First-principles data

Formula; Symmetry; Method; Result
orthorhombic Re-Co compound ReCo; Pmma, no. 51; r2SCAN; "unit cell volume 49.56 Å³; number of formula units Z 2"
trigonal YAl₃C₃ (yttrium aluminum carbide); P3̄1m, no. 162; r2SCAN; "unit cell volume 185.9 Å³; number of formula units Z 2; volume per atom 13.28 Å³"
tetragonal Lu-Ir-In compound Lu₅IrIn₄; P4/mmm, no. 123; PBEsol; "unit-cell volume 229.2 Å³; number of formula units Z 1; volume per atom 22.92 Å³"
orthorhombic Ir₃Sb₂Te₉; Cmcm, no. 63; r2SCAN; "volume of the conventional unit cell 1696 Å³; number of atoms in the cell 56; volume per atom 30.29 Å³"
cubic Pt-Al compound PtAl₃; Pm3̄m, no. 221; AM05+SOC; "unit cell volume 59.04 Å³; number of atoms in the cell 4"
tetragonal ZnCuAgSiTe₄; I4̄, no. 82; r²SCAN+rVV10; volume of the unit cell (Z = 2) 444.6 Å³
monoclinic Na₂Te₂O₅; C2/c, no. 15; HSE06; "volume of the conventional unit cell 1128 Å³; number of atoms in the cell 72"
hexagonal LaTa₅N₄ (lanthanum tantalum nitride); P6₃/mmc, no. 194; r2SCAN; volume of the conventional unit cell (20 atoms) 266.2 Å³
tetragonal ScIr₃B (scandium iridium boride); P4/mbm, no. 127; r2SCAN; "unit cell volume 273.0 Å³; number of atoms in the cell 20; volume per atom 13.65 Å³"
tetragonal Ta-Au compound TaAu; P4/nmm, no. 129; rev-vdW-DF2; "unit cell volume 70.45 Å³; number of atoms in the cell 4; volume per atom 17.61 Å³"
As2S3; P-1; rev-vdW-DF2; "unit cell volume 485.2 Å³; number of formula units Z 4; volume per atom 24.26 Å³"
trigonal Ca₃Ag₂Sn₂As₄ (calcium silver tin arsenide); P3̄m1, no. 164; rev-vdW-DF2; cell volume (11 atoms) 276.5 Å³
Na2GeTeO6; R3; r2SCAN; "unit-cell volume (hexagonal axes) 359.4 Å³; number of formula units Z 3"
monoclinic Ca-Pd-Ga compound CaPdGa; P2₁/c, no. 14; HSE06; "unit-cell volume 253.2 Å³; number of atoms in the cell 12"
rhombohedral Pt₆Ga₈Ge (platinum gallium germanide); R3̄, no. 148; PET-OMAD-S (machine-learned potential); cell volume V (hexagonal axes, Z = 3) 736.3 Å³
cubic Sr-Ca-Pt-Au compound SrCaPtAu; F4̄3m, no. 216; r2SCAN; unit cell volume (Z = 4) 387.1 Å³
tetragonal Ba-Au-In compound BaAuIn₃; I4mm, no. 107; HSE06; volume of the unit cell (Z = 2) 279.8 Å³
tetragonal CuLiSO₄; I4̄, no. 82; vdW-DF; "cell volume 186.8 Å³; number of atoms in the cell 14; volume per atom 13.34 Å³"
Zr2Ti2Hf3Si5; C2; PBEsol; cell volume (Z = 2) 412.3 Å³
Pt6AuAs; Fm-3m; SCAN; volume of the unit cell (32 atoms) 487.6 Å³
orthorhombic InOF; Fddd, no. 70; PBE; "cell volume V 631.5 Å³; number of atoms in the cell 48"
tetragonal Mg-La-Y compound MgLa₂Y; I4̄m2, no. 119; r2SCAN; "cell volume V (Z = 2) 260.4 Å³; volume per atom 32.55 Å³"
ZrHf2Mo; P4/mmm; r2SCAN; unit cell volume (4 atoms) 82.26 Å³
orthorhombic KCuZrTe₃ (potassium copper zirconium telluride); Cmcm, no. 63; r2SCAN; "unit cell volume 715.2 Å³; number of atoms in the cell 24"
monoclinic Ca₂Cs₄TeS₃; Cm, no. 8; r2SCAN; "volume of the unit cell 823.9 Å³; number of formula units Z 2; volume per atom 41.19 Å³"
tetragonal Ta-Ti-W-Mo compound TaTiWMo₅; I4mm, no. 107; optPBE-vdW; volume of the conventional unit cell (Z = 2) 259.0 Å³
monoclinic P₄SeTe₅; C2/m, no. 12; LDA; unit cell volume (20 atoms) 485.4 Å³
hexagonal GaSr₃PO₇; P6₃mc, no. 186; PBE; "unit cell volume 399.0 Å³; number of formula units Z 2"
orthorhombic Lu₂W₃O₁₂ (lutetium tungsten oxide); Pbcn, no. 60; r2SCAN; "cell volume 1374 Å³; number of atoms in the cell 68; volume per atom 20.20 Å³"
In2GaAlTe4; C2; PBEsol; "unit-cell volume 506.5 Å³; number of atoms in the cell 16"
Fe2OF4; C2/m; r²SCAN+U; "unit cell volume (Z = 4) 376.9 Å³; volume per atom 13.46 Å³"
Li2PtSi; F-43m; r2SCAN; "conventional cell volume 202.2 Å³; number of formula units Z 4; volume per atom 12.64 Å³"